DFT results

compound	symmetry	case	functional	result
As2Au3Na2Rb	R-3m	temperature: 300 K	r²SCAN+rVV10	κL along a 0.64 W m-1 K-1; lattice thermal conductivity along [010] 0.64 W m-1 K-1; c-axis lattice thermal conductivity 0.59 W m-1 K-1
monoclinic O2Zr	-	hydrogen-carbon pair (H_i–C_O)	PBE0	(3+/+) thermodynamic transition level above the valence band edge 3.09 eV; (+/-) thermodynamic transition level above the valence band edge 3.30 eV; (-/3-) thermodynamic transition level above the valence band edge 5.34 eV
GaLaSe2	Pm	-	DFT-r2SCAN	lattice contribution to the thermal conductivity at 300 K, maximized over direction (Boltzmann equation, r2SCAN functional) 3.59 W m-1 K-1
Ca2CuO6Te	P21/c	-	r²SCAN shifted to the HSE06 gap	n(589 nm) at 25° from the a axis 1.97; refractive index at 589 nm for light polarized along b 1.98; refractive index at 589 nm at 11° to the c axis 2.02
RhPtZn3Sn2	P63/mmc	-	DFT-r2SCAN	hyperbolic bandwidth 0.00 eV; mean imaginary part of the interband dielectric function from 800 to 2500 nm 29
KS3SbZn	P21/m	-	r²SCAN+rVV10	electric field gradient (EFG) Vzz at potassium nuclei -0.76 ×10²¹ V/m²; potassium electric field gradient (EFG) asymmetry parameter 0.18; absolute value of eQV_zz/h at the potassium nucleus 1.11 MHz; highest NQR transition frequency for K 0.558 MHz; electric field gradient (EFG) Vzz at zinc nuclei 1.48 ×10²¹ V/m²; zinc electric field gradient (EFG) asymmetry parameter 0.56
NaBr·2H2O	P21/c	self-trapped hole	r²SCAN+rVV10	stabilisation energy of the self-trapped state 1.37 eV; height of the level above the top of the valence band 3.21 eV; lattice distortion energy 1.84 eV
YCm5N6	C2/m	-	DFT-r2SCAN	electron occupation of the 2p subshell per nitrogen atom 4.0; mean energy of the filled nitrogen 2p states measured from the Fermi level -2.84 eV